First-principles data

According to DFT-r2SCAN, Sn6PtSr2 (space group #164) has a ħω_p of 4.96 eV, a vF,rms of 8.25 ×10⁵ m/s, a ρ0λ product of 17.5 ×10⁻¹⁶ Ω m², a smallest intraband plasma frequency of 3.90 eV, a maximum Drude plasma frequency of 5.42 eV and a product of resistivity and electron mean free path along the most favourable axis of 14.8 ×10⁻¹⁶ Ω m².

According to DFT-r2SCAN, antiperovskite InNi3N has a formation energy from the elements of -0.14 eV atom⁻¹.

At the PBE0 level, a substitutional In impurity at the Hf site paired with a substitutional Ti impurity at the Hf site in monoclinic HfO2 (remark: the host may rearrange around In_Hf–Ti_Hf(+1)) shows a (1+/0) donor level above the valence band of 0.79 eV.

At the DFT-r2SCAN level, ReRbCl6 (space group #148) (+0.5% biaxial strain in the (10-10) plane) shows a minimum optical phonon frequency ω_min at the Γ point (imaginary modes negative) of 43.40 cm^-1.

According to vdW-DF3-opt2, WPd3 (space group P63/mmc) has a volume per atom of 14.9 Å^3/atom.

At the DD-RSH-CAM level, a missing O atom in ferroelectric TaLiO3 (remark: further charges may be stable) shows a ZPL (h⁺ capture at q = +1) of 5.15 eV, a Franck–Condon relaxation energy on hole trapping by the +1 charge state of 1.30 eV, a ⟨ħω⟩ (h⁺ capture, initial q = +1) of 62 meV, a lower bound on the Huang–Rhys factor S for hole capture in charge state +1 of 21.0, a classical nonradiative hole-trapping barrier (defect charge +1 before capture) of 2.86 eV and an emission maximum assuming radiative hole capture by a center of charge +1 of 3.85 eV.

According to DFT-r2SCAN, In3AsS2 (space group #12) has a volume per atom of 22.5 Å^3/atom.

At the r2SCAN+U level, AmFeO3 (space group #62) shows an absolute difference between majority- and minority-spin VBM energies of 1.51 eV and a CBM offset between the two spin channels of 0.92 eV.